a dielectric-dependent hybrid with spin–orbit coupling gives a Sr₀.₅Ca₀.₅HfO₃/LaAl₀.₂₅Sc₀.₇₅O₃ heterostructure, (001) orientation, at the in-plane lattice constant of Sr₀.₅Ca₀.₅HfO₃ (remark: this method failed a lab check: barrier for electrons) a conduction-band offset (second layer minus the first layer) of 0.219 eV.
HSE06 with spin–orbit coupling gives an InAs₀.₁₈₇₅P₀.₈₁₂₅/InAs₀.₀₆₂₅P₀.₉₃₇₅ heterostructure, (001) orientation, at the in-plane lattice constant of InP a conduction-band offset (second layer minus the first layer) of 0.059 eV, a valence-band offset (first layer minus the second layer) of 0.084 eV, a computed band gap Eg of the first layer of 1.166 eV and a computed band gap Eg of the second layer of 1.309 eV.
a dielectric-dependent hybrid with spin–orbit coupling gives a KTaO₃/BaTiO₃ heterostructure, (001) orientation, at the in-plane lattice constant of SrZr₀.₇₅Hf₀.₂₅O₃ (remark: this method failed a lab check: barrier for electrons) a conduction-band offset (second layer minus the first layer) of -0.279 eV.
HSE06 with spin–orbit coupling gives CdSe0.625Te0.375/InAs0.3125Sb0.6875 on MgS0.125Te0.875(110) (remark: a layer has next to no gap; this method failed a lab check: barrier for electrons) a conduction-band offset (second layer minus the first layer) of -0.192 eV.
a dielectric-dependent hybrid with spin–orbit coupling gives La0.5Bi0.5ScO3/Ba0.5Sr0.5TiO3 on Ba0.5Sr0.5TiO3(001) (remark: this method failed a lab check: barrier for electrons) a conduction-band offset (second layer minus the first layer) of -1.180 eV.
a dielectric-dependent hybrid with spin–orbit coupling gives a BaZrO₃/PbHfO₃ heterostructure, (001) orientation, at the in-plane lattice constant of BaZrO₃ (remark: this method failed a lab check: barrier for electrons) a conduction-band offset (second layer minus the first layer) of -1.298 eV.
a dielectric-dependent hybrid with spin–orbit coupling predicts that β-AlIn0.5Ga0.5O3/β-Ga2O3 on β-AlIn0.5Ga0.5O3(001) has a conduction-band offset (second layer minus the first layer) of -0.215 eV, a computed band gap Eg of the first layer of 5.130 eV and a computed band gap Eg of the second layer of 4.893 eV.
HSE06 with spin–orbit coupling predicts that an In₀.₃₇₅Ga₀.₆₂₅As/In₀.₄₃₇₅Ga₀.₅₆₂₅As₀.₇₅Sb₀.₂₅ heterostructure, (001) orientation, at the in-plane lattice constant of InP has a conduction-band offset (second layer minus the first layer) of 0.101 eV, a valence-band offset (first layer minus the second layer) of -0.266 eV, a computed band gap Eg of the first layer of 0.602 eV and a computed band gap Eg of the second layer of 0.437 eV.